Formula	Theory	Result
hexagonal carbon(0001)/tetragonal zirconium silicon selenide (001) interface	r2SCAN+rVV10	work of separation 0.335 J/m²; shortest distance across 3.52 Å; contact potential -0.597 eV
cubic barium oxide (100)/hexagonal copper scandium oxide (112̄0) interface	r2SCAN+rVV10	work of separation 1.52 J/m²; shortest distance across 2.05 Å; interface dipole -1.58 eV
orthorhombic bismuth trifluoride (101)/indium monoselenide (0001) [P6₃/mmc] interface	r2SCAN+rVV10	work of separation 0.288 J/m²; shortest distance across 2.90 Å; interface dipole 0.468 eV
bcc sodium(110)/NaTl-type LiGa(110) interface, coincidence cell 2	r2SCAN+rVV10	work of separation 0.945 J/m²; shortest distance across 2.89 Å; contact potential -1.20 eV